Calculations on Br [Cmce] with r²SCAN+rVV10 yield a unit cell volume of 244.1 Å³, a number of atoms in the cell of 8 and a volume per atom of 30.51 Å³.
With PET-OMat-S (machine-learned potential), we obtain for ZnNiGe₂ [P3̄m1] a unit cell volume of 65.04 Å³ and a number of formula units Z of 1.
With SCAN, we obtain for SrPd2Al [P63/mmc] a unit cell volume (8 atoms) of 173.7 Å³.
Calculations on zinc-blende InAs [F-43m] with PET-OMATPES (a learned potential that was trained on r²SCAN), at its own relaxed structure and not DFT's yield a unit cell volume of 228.2 Å³ and a number of atoms in the cell of 8.
With PBEsol, we obtain for MoHf₂O₆ [C2/m] a unit cell volume (18 atoms) of 196.3 Å³.
Calculations on InCaNaF₆ [P3] with PBEsol yield a unit cell volume of 104.2 Å³ and a number of atoms in the cell of 9.
Calculations on Sn₄Se₃S₂ [Cm] with MACE-MPA-0 (machine-learned potential) yield a unit cell volume (Z = 2) of 483.0 Å³.
With r²SCAN, we obtain for Cu₂YbCaSb₂ [P3̄m1] a unit cell volume of 137.2 Å³ and a number of formula units Z of 1.
Calculations on Zr₂PbSrO₆ [Pmm2] with MACE-MPA-0 (machine-learned potential) yield a unit cell volume of 150.6 Å³ and a number of atoms in the cell of 10.
Calculations on CuPd₂Cd [Fm3̄m] with r²SCAN yield a unit cell volume (16 atoms) of 241.6 Å³.
With PBEsol, we obtain for PtPdSi2 [Pmc21] a unit cell volume (Z = 2) of 118.8 Å³.
Calculations on GaIn₃S₆ [R3] with MACE-MPA-0 (machine-learned potential) yield a unit cell volume (hexagonal axes, 30 atoms) of 649.3 Å³ and a volume per atom of 21.64 Å³.
Calculations on Nb₃HfS₂ [P4mm] with MS2 yield a unit cell volume (Z = 1) of 106.4 Å³.
With r²SCAN, we obtain for Al₃Ta₄ [I4/mmm] a unit cell volume of 242.2 Å³, a number of formula units Z of 2 and a volume per atom of 17.30 Å³.
With PBEsol, we obtain for TaZrLaO₆ [P321] a unit cell volume (27 atoms) of 370.2 Å³ and a volume per atom of 13.71 Å³.
Calculations on Ca6Ag2Al [Immm] with r²SCAN yield a unit cell volume of 1119 Å³, a number of formula units Z of 4 and a volume per atom of 31.08 Å³.
Calculations on RbCsBr₂ [R3̄m] with PET-MAD-S 1.6 (machine-learned potential) yield a unit cell volume (hexagonal axes) of 541.8 Å³ and a number of formula units Z of 3.
With r²SCAN+U, we obtain for OsCrSr₂O₆ [I4/m] a unit cell volume (Z = 2) of 238.0 Å³ and a volume per atom of 11.90 Å³.
With r²SCAN, we obtain for CdHgZn2S4 [I-42m] a unit cell volume (16 atoms) of 358.9 Å³.
Calculations on HfV3Si2C6 [P3m1] with SOGGA11 yield a unit cell volume of 142.8 Å³, a number of formula units Z of 1 and a volume per atom of 11.90 Å³.
With r²SCAN, we obtain for Y4O4(O2)F2 [R-3m] a unit cell volume (hexagonal axes, Z = 3) of 481.3 Å³ and a volume per atom of 13.37 Å³.
Calculations on Y2Ru2CP2 [C2/m] with r²SCAN yield a unit cell volume (14 atoms) of 230.4 Å³.
Calculations on FeIrCe₂Si₂ [P4̄m2] with SevenNet-l3i5 (machine-learned potential) yield a unit cell volume (Z = 1) of 115.4 Å³ and a volume per atom of 19.24 Å³.
With SevenNet-0 (machine-learned potential), we obtain for zinc monosulfide [P6₃mc] a unit cell volume of 567.0 Å³, a number of formula units Z of 14 and a volume per atom of 20.25 Å³.